Simulation summary

We ran DFT (r2SCAN) on recoil-free γ-ray resonance absorption by tin-119 in Sn$_6$V$_6$Tm (space group P6/mmm, #191) and found that its mean isomer shift against CaSnO3 or SnO2 is 1.78 mm/s.
We ran r2SCAN+rVV10 on the 119Sn Mössbauer spectrum of Sr4Sn2Se9 (space group Pbam) and found that its mean isomer shift against CaSnO3 or SnO2 is 1.62 mm/s.